Compound & Space group & Theory & Result \\
\hline
Cu2Ga2Se3S & C2 & r2SCAN & unit-cell volume 334.7 Å³; number of formula units Z 2 \\
Sr2PtIn3Ga4 & P-4m2 & MS-B86bl & cell volume V 235.6 Å³; number of atoms in the cell 10 \\
Sr$_3$NiO$_4$ & Pmmm & r2SCAN & conventional cell volume (Z = 1) 119.0 Å³ \\
YHfPt$_4$Ga$_2$ & P$\bar{6}$m2 & LDA & unit cell volume (8 atoms) 137.6 Å³ \\